Calculated properties

## Y₃Ru in Pnma, No. 62
r²SCAN results
rms electron speed at EF: 0.24 ×10⁶ m/s
ħω_ln: 10 meV
λ-weighted rms phonon frequency √⟨ω²⟩: 12 meV
λ⟨ω²⟩: 57 meV²
phonon energy at which the cumulative electron-phonon coupling λ(ω) reaches half its total: 11 meV
ħω_max: 24 meV

## LiPtGa2 in Fm-3m
r²SCAN results
rms electron speed at EF: 1.17 ×10⁶ m/s
ħω_ln: 11 meV
λ-weighted rms phonon frequency √⟨ω²⟩: 16 meV
λ⟨ω²⟩: 130 meV²
phonon energy at which the cumulative electron-phonon coupling λ(ω) reaches half its total: 10 meV
ħω_max: 46 meV